(010)-oriented Pb3SnTe4 surface [#31], Te-terminated, with Sn beneath, from the bulk band edges
functional: DFT-HSE06
surface ionization energy: 4.64 eV

(310)-oriented Be3Se4Zn surface [#215], terminated by Zn (out of ZnBeSe2), with Se (out of Be2Se2), ZnBeSe (out of ZnBeSe2), BeSe2 (out of Be2Se2) and ZnBeSe2 beneath, from the bulk band edges
functional: DFT-HSE06
surface ionization energy: 5.52 eV